| compound | space group | case | theory | remark | result |
|---|---|---|---|---|---|
| Ba2GeAs2 | P21/c | interstitial H | r2SCAN+rVV10 with HSE06 band edges | - | unpaired electrons (charge +1) 0.00; unpaired electrons (charge 0) 1; unpaired electrons (charge -1) 0.00 |
| strontium magnesium fluoride | No. 36 | La at the Sr position | r2SCAN with HSE06 band edges | further charges may be stable | unpaired electrons (charge +1) 0.00; unpaired electrons (charge 0) 1 |